| crystal | space group | theory | remark | C11 [GPa] | C12 [GPa] | C13 [GPa] | C33 [GPa] | C44 [GPa] | C66 [GPa] |
|---|---|---|---|---|---|---|---|---|---|
| ilmenite FeTiO3 | R-3 | r2SCAN+U | in the listed cell's axes, as a mean over any domains of the calculated P-1 structure | 315 | 166 | 120 | 251 | 54.1 | 74.6 |